DFT results

Compound	Symmetry	Theory	Remark	Result
orthorhombic VCoP	#62	r²SCAN	-	net moment per formula unit 0.00 μB
rhombohedral Y₃TiO₆	#148	r2SCAN+U	the magnetic order is undecided	net moment 1.0 μB/formula unit
Mo9P	P4/m	GGA-PBE	-	total spin moment per formula unit 0.00 μB
monoclinic Cu₂CdB₂O₆	#14	r2SCAN+U	-	magnetic moment 0.00 μB per formula unit
monoclinic Ba₂Ni₅Ge₄	#12	r²SCAN	-	total spin moment 0.00 μB per formula unit
Mg5Ni8O13	P3	r2SCAN+U	-	net magnetic moment 0.00 μB per formula unit
tetragonal CrNi₁₅Sb₄	#123	r²SCAN	the magnetic order is undecided	net magnetic moment 4.03 μB/formula unit
trigonal FeCoNi	#156	GGA-PBEsol	doubtful; another spin order may be lower	net moment per formula unit 4.60 μB